HfTaO4 (space group P2/m) by r2SCAN+D3(BJ) -> unit cell volume 76.11 Å³, number of formula units Z 1
V3Mn2Al2 (space group R-3m) by GGA-PBEsol -> cell volume V (hexagonal axes, Z = 3) 262.0 Å³, volume per atom 12.48 Å³
Ca$_{3}$In$_{3}$Si$_{2}$TaO$_{14}$ (space group P321) by HSE -> unit cell volume 314.1 Å³, number of atoms in the cell 23, volume per atom 13.66 Å³
Co$_{2}$RuPd$_{2}$ (space group I4/mmm) by r²SCAN -> volume of the unit cell (Z = 2) 132.2 Å³
Fe2PtPdNi2 (space group P4/mmm) by rev-vdW-DF2 -> conventional cell volume 75.83 Å³, number of atoms in the cell 6
cesium nitrite (CsNO$_{2}$) (space group P3$_{1}$21) by r²SCAN -> conventional cell volume 246.7 Å³, number of atoms in the cell 12
ScPb$_{2}$ (space group P2$_{1}$/m) by optPBE-vdW -> cell volume 161.6 Å³, number of formula units Z 2, volume per atom 26.94 Å³
θ-tantalum nitride by GGA-PBE -> cell volume 21.83 Å³, number of formula units Z 1, volume per atom 10.92 Å³